We ran PBE on Ni2MoWSi8 [#21] and found that its cell volume (24 atoms) is 319.8 Å³ and its volume per atom is 13.32 Å³. When Fe2PaO4 [#12] is calculated with r²SCAN+U, the cell volume (14 atoms) is 195.9 Å³. We ran PBEsol on monoclinic Cr5Te8 [C2/m] and found that its cell volume (Z = 2) is 619.9 Å³. We ran PET-MAD-S 1.6 (machine-learned potential) on YInGa2N4 [#10] and found that its cell volume (8 atoms) is 91.42 Å³. When MgIn2Se4 [P-42m] is calculated with PBEsol+D3(BJ), the cell volume is 188.5 Å³, the number of formula units Z is 1 and the volume per atom is 26.93 Å³. We ran r²SCAN+rVV10 on Pb6SiO8 [F-43m] and found that its cell volume is 1175 Å³ and its number of atoms in the cell is 60. When Ag3SnF7 [#8] is calculated with r2SCAN, the cell volume is 311.9 Å³, the number of atoms in the cell is 22 and the volume per atom is 14.18 Å³. We ran r2SCAN on Ba2Sr4N3H3 [C2/m] and found that its cell volume is 496.3 Å³, its number of atoms in the cell is 24 and its volume per atom is 20.68 Å³. When Ag14Co17Mn4O42 [#143] is calculated with r²SCAN+U+rVV10, the cell volume (Z = 1) is 822.4 Å³ and the volume per atom is 10.68 Å³. When Sn2SiSSe5 [#156] is calculated with rVV10, the cell volume (Z = 1) is 223.4 Å³. When RbGaAsH [#156] is calculated with WC, the cell volume is 90.13 Å³, the number of atoms in the cell is 4 and the volume per atom is 22.53 Å³. When Lu2C [Fd-3m] is calculated with r²SCAN+D4, the cell volume (48 atoms) is 977.3 Å³. When Gd2IrO6 [#19] is calculated with r2SCAN, the cell volume (36 atoms) is 482.4 Å³. We ran r2SCAN on CrCoGaC [P-3m1] and found that its cell volume is 86.08 Å³ and its number of atoms in the cell is 8. We ran r2SCAN on BaHfAs2 [#194] and found that its cell volume is 210.6 Å³ and its number of atoms in the cell is 8. We ran N12 on Sr3NiN3 [#63] and found that its cell volume (Z = 4) is 485.4 Å³. We ran r2SCAN on Rb2Al2O(BO3)2 [#163] and found that its cell volume (26 atoms) is 381.2 Å³. When ErGa3 [#221] is calculated with r2SCAN, the cell volume is 74.28 Å³ and the number of formula units Z is 1. When trisodium phosphate [#121] is calculated with HSE06, the cell volume is 218.0 Å³, the number of atoms in the cell is 16 and the volume per atom is 13.63 Å³. When Nb2MoGaN [#63] is calculated with r2SCAN, the cell volume is 283.2 Å³ and the number of formula units Z is 4. We ran PBEsol on ZrTi2N3 [P-3m1] and found that its cell volume (6 atoms) is 60.88 Å³. When LiAgBi2I8 [#12] is calculated with PBE, the cell volume (24 atoms) is 999.6 Å³ and the volume per atom is 41.65 Å³. When alpha-beryllium chloride is calculated with r²SCAN0, the cell volume is 284.9 Å³, the number of atoms in the cell is 12 and the volume per atom is 23.74 Å³. When 4H-silicon [#194] is calculated with MEAM (force field), the cell volume is 160.7 Å³ and the number of atoms in the cell is 8. We ran r²SCAN+rVV10 on Ru5Al [#187] and found that its cell volume is 80.77 Å³ and its number of formula units Z is 1. When MoMnAs [#215] is calculated with PET-OMat-S (machine-learned potential), the cell volume (12 atoms) is 188.4 Å³ and the volume per atom is 15.70 Å³. When Ta3Ni5Si [P63/mcm] is calculated with r2SCAN, the cell volume is 459.0 Å³ and the number of atoms in the cell is 36. When PbZnTeO6 [#102] is calculated with r²SCAN+rVV10, the cell volume is 215.3 Å³ and the number of formula units Z is 2. We ran PBE+D3(BJ) on VSnSe4 [#10] and found that its cell volume (6 atoms) is 134.1 Å³. When fcc iron [#225] is calculated with PBE (remark: not the ground state), the cell volume (4 atoms) is 42.09 Å³. We ran PBEsol on MoMnFeZn [#216] and found that its cell volume (Z = 4) is 194.0 Å³. We ran PBEsol on CaAs [#189] and found that its cell volume is 306.2 Å³ and its number of atoms in the cell is 12.